cubic La3In5S12 [Ia-3d], at 600 K
functional: r2SCAN+rVV10
cubic anharmonic force as a percentage of the harmonic force at classical thermal displacements: 28
Γ_4ph as a percentage of Γ_total for heat-carrying phonons: 10
tunnelling contribution as a percentage of thermal conductivity: 31

Zn2SnS4 [I-42m], at 600 K
functional: r2SCAN meta-GGA
cubic anharmonic force as a percentage of the harmonic force at classical thermal displacements: 26
Γ_4ph as a percentage of Γ_total for heat-carrying phonons: 18
tunnelling contribution as a percentage of thermal conductivity: 2

triclinic CaCrP2O7 [P-1], at 300 K
functional: r2SCAN+U
cubic anharmonic force as a percentage of the harmonic force at classical thermal displacements: 13
Γ_4ph as a percentage of Γ_total for heat-carrying phonons: 13
tunnelling contribution as a percentage of thermal conductivity: 14

hexagonal La3MnInS7 [P63], at 300 K
functional: r2SCAN meta-GGA
cubic anharmonic force as a percentage of the harmonic force at classical thermal displacements: 19
Γ_4ph as a percentage of Γ_total for heat-carrying phonons: 5
tunnelling contribution as a percentage of thermal conductivity: 16

Y(SeO3)F [P21/c], at 600 K
functional: r2SCAN meta-GGA
cubic anharmonic force as a percentage of the harmonic force at classical thermal displacements: 21
Γ_4ph as a percentage of Γ_total for heat-carrying phonons: 13
tunnelling contribution as a percentage of thermal conductivity: 29

InGeSbO6 [P42nm], at 300 K
functional: r2SCAN meta-GGA
cubic anharmonic force as a percentage of the harmonic force at classical thermal displacements: 13
Γ_4ph as a percentage of Γ_total for heat-carrying phonons: 3
tunnelling contribution as a percentage of thermal conductivity: 2

trigonal LaPtSbO6 [P312], at 600 K
functional: r2SCAN meta-GGA
cubic anharmonic force as a percentage of the harmonic force at classical thermal displacements: 19
Γ_4ph as a percentage of Γ_total for heat-carrying phonons: 7
tunnelling contribution as a percentage of thermal conductivity: 6

Mg6SiO8 [Fm-3m], at 600 K
functional: r2SCAN meta-GGA
cubic anharmonic force as a percentage of the harmonic force at classical thermal displacements: 17
Γ_4ph as a percentage of Γ_total for heat-carrying phonons: 7
tunnelling contribution as a percentage of thermal conductivity: 14

triclinic Fe14O15 [P-1], at 600 K
functional: r2SCAN+U
cubic anharmonic force as a percentage of the harmonic force at classical thermal displacements: 27
Γ_4ph as a percentage of Γ_total for heat-carrying phonons: 9

tetragonal RbCaSb [P4/nmm], at 300 K
functional: r2SCAN+rVV10
cubic anharmonic force as a percentage of the harmonic force at classical thermal displacements: 20
Γ_4ph as a percentage of Γ_total for heat-carrying phonons: 16
tunnelling contribution as a percentage of thermal conductivity: 3

trigonal Mg2Ga2Se3S2 [P-3m1], at 600 K
functional: r2SCAN+rVV10
cubic anharmonic force as a percentage of the harmonic force at classical thermal displacements: 28
Γ_4ph as a percentage of Γ_total for heat-carrying phonons: 12
tunnelling contribution as a percentage of thermal conductivity: 5

tetragonal Na5Dy4Si4O16F [I-4], at 300 K
functional: r2SCAN meta-GGA
cubic anharmonic force as a percentage of the harmonic force at classical thermal displacements: 14
tunnelling contribution as a percentage of thermal conductivity: 31

cubic In7AlP8 [F-43m], at 600 K
functional: r2SCAN+rVV10
cubic anharmonic force as a percentage of the harmonic force at classical thermal displacements: 25
Γ_4ph as a percentage of Γ_total for heat-carrying phonons: 29

orthorhombic Ca3InN3 [Cmcm], at 600 K
functional: r2SCAN meta-GGA
cubic anharmonic force as a percentage of the harmonic force at classical thermal displacements: 24
Γ_4ph as a percentage of Γ_total for heat-carrying phonons: 12
tunnelling contribution as a percentage of thermal conductivity: 16

monoclinic BaTiGe2O7 [C2], at 600 K
functional: r2SCAN meta-GGA
cubic anharmonic force as a percentage of the harmonic force at classical thermal displacements: 22
Γ_4ph as a percentage of Γ_total for heat-carrying phonons: 15
tunnelling contribution as a percentage of thermal conductivity: 33

orthorhombic In2VO5 [Pna21], at 600 K
functional: r2SCAN+U
cubic anharmonic force as a percentage of the harmonic force at classical thermal displacements: 22
Γ_4ph as a percentage of Γ_total for heat-carrying phonons: 7
tunnelling contribution as a percentage of thermal conductivity: 31

hexagonal La3AgSiSe7 [P63], at 600 K
functional: r2SCAN meta-GGA
cubic anharmonic force as a percentage of the harmonic force at classical thermal displacements: 26
Γ_4ph as a percentage of Γ_total for heat-carrying phonons: 11
tunnelling contribution as a percentage of thermal conductivity: 27

CsInP2O7 [P21/c], at 300 K
functional: r2SCAN meta-GGA
cubic anharmonic force as a percentage of the harmonic force at classical thermal displacements: 13

monoclinic La2CoGeO6 [P21/c], at 300 K
functional: r2SCAN+U
cubic anharmonic force as a percentage of the harmonic force at classical thermal displacements: 14
Γ_4ph as a percentage of Γ_total for heat-carrying phonons: 5
tunnelling contribution as a percentage of thermal conductivity: 11

triclinic CuSeO4 [P-1], at 300 K
functional: r2SCAN meta-GGA
cubic anharmonic force as a percentage of the harmonic force at classical thermal displacements: 17

tetragonal Cu2ZnMnTe4 [I-42m], at 300 K
functional: r2SCAN+rVV10
cubic anharmonic force as a percentage of the harmonic force at classical thermal displacements: 27
Γ_4ph as a percentage of Γ_total for heat-carrying phonons: 25
tunnelling contribution as a percentage of thermal conductivity: 2

cubic TiV2O4 [Fd-3m], at 600 K
functional: r2SCAN+U
cubic anharmonic force as a percentage of the harmonic force at classical thermal displacements: 25
Γ_4ph as a percentage of Γ_total for heat-carrying phonons: 14
tunnelling contribution as a percentage of thermal conductivity: 6

trigonal YCuTe2 [P3m1], at 300 K
functional: r2SCAN+rVV10
cubic anharmonic force as a percentage of the harmonic force at classical thermal displacements: 22
Γ_4ph as a percentage of Γ_total for heat-carrying phonons: 11
tunnelling contribution as a percentage of thermal conductivity: 2

monoclinic ZnAu2F8 [P21/c], at 300 K
functional: r2SCAN meta-GGA
cubic anharmonic force as a percentage of the harmonic force at classical thermal displacements: 17
Γ_4ph as a percentage of Γ_total for heat-carrying phonons: 20
tunnelling contribution as a percentage of thermal conductivity: 24

triclinic Sr3Si2B6O16 [P-1], at 300 K
functional: r2SCAN meta-GGA
cubic anharmonic force as a percentage of the harmonic force at classical thermal displacements: 12
Γ_4ph as a percentage of Γ_total for heat-carrying phonons: 6
tunnelling contribution as a percentage of thermal conductivity: 8

monoclinic CsSc5S8 [C2/m], at 300 K
functional: r2SCAN meta-GGA
cubic anharmonic force as a percentage of the harmonic force at classical thermal displacements: 18
Γ_4ph as a percentage of Γ_total for heat-carrying phonons: 9
tunnelling contribution as a percentage of thermal conductivity: 7

Sr2LaRuO6 [P21/c], at 300 K
functional: r2SCAN meta-GGA
cubic anharmonic force as a percentage of the harmonic force at classical thermal displacements: 16
Γ_4ph as a percentage of Γ_total for heat-carrying phonons: 10
tunnelling contribution as a percentage of thermal conductivity: 20

hexagonal W7MoSe16 [P-6m2], at 600 K
functional: r2SCAN+rVV10
cubic anharmonic force as a percentage of the harmonic force at classical thermal displacements: 18
Γ_4ph as a percentage of Γ_total for heat-carrying phonons: 4

K3Pb2PaS6 [C2/m], at 300 K
functional: r2SCAN+rVV10
cubic anharmonic force as a percentage of the harmonic force at classical thermal displacements: 21
Γ_4ph as a percentage of Γ_total for heat-carrying phonons: 9
tunnelling contribution as a percentage of thermal conductivity: 16

tetragonal BaSeS2 [P-421m], at 600 K
functional: r2SCAN+rVV10
cubic anharmonic force as a percentage of the harmonic force at classical thermal displacements: 29
Γ_4ph as a percentage of Γ_total for heat-carrying phonons: 12
tunnelling contribution as a percentage of thermal conductivity: 10

trigonal MgZnSeS [P3m1], at 300 K
functional: r2SCAN meta-GGA
cubic anharmonic force as a percentage of the harmonic force at classical thermal displacements: 22
Γ_4ph as a percentage of Γ_total for heat-carrying phonons: 15
tunnelling contribution as a percentage of thermal conductivity: 1

tetragonal Y2AgZnAs2O2 [P-4m2], at 300 K
functional: r2SCAN meta-GGA
cubic anharmonic force as a percentage of the harmonic force at classical thermal displacements: 18
Γ_4ph as a percentage of Γ_total for heat-carrying phonons: 9
tunnelling contribution as a percentage of thermal conductivity: 8